Computed values

Compound, Space group, Theory, Remark, Result
orthorhombic intermetallic NbRh3Sn2, No. 74, r2SCAN, -, conventional cell volume (Z = 4) 394.3 Å³
monoclinic PtSSe, No. 10, BEEF-vdW, doubtful: it relaxed to a cell whose proportions differ from the given one's by over 8%, conventional cell volume (Z = 2) 138.3 Å³
Th2Ge, I4/mcm, PBEsol, -, conventional cell volume (12 atoms) 320.7 Å³; volume per atom 26.73 Å³
tetragonal intermetallic SrScGa, No. 129, GAM, doubtful: it relaxed to a cell whose proportions differ from the given one's by over 8%, conventional cell volume (6 atoms) 178.3 Å³
ScPb2PS6, Fm-3m, vdW-DF2, -, conventional cell volume (40 atoms) 972.9 Å³
cubic intermetallic AuAgCuZn, No. 216, PET-OMat-S (machine-learned potential), -, conventional cell volume 247.0 Å³; number of atoms in the cell 16
monoclinic iron cobalt germanide (Fe5CoGe6), No. 10, r2SCAN, -, conventional cell volume (Z = 1) 173.6 Å³
orthorhombic scandium nickel phosphide (ScNiP), No. 62, r2SCAN, -, conventional cell volume 166.0 Å³; number of atoms in the cell 12
tetragonal lithium plutonium fluoride (Li2PuF8), No. 139, r²SCAN+U, -, conventional cell volume 266.4 Å³; number of formula units Z 2
tetragonal intermetallic Ag5Cu2, No. 139, PBEsol, -, conventional cell volume 211.9 Å³; number of formula units Z 2
TmAg2Zn, Fm-3m, r2SCAN, -, conventional cell volume (16 atoms) 301.3 Å³; volume per atom 18.83 Å³
hexagonal actinium aluminum vanadium sulfide (Ac3AlVS7), No. 173, r2SCAN, -, conventional cell volume 590.6 Å³; number of formula units Z 2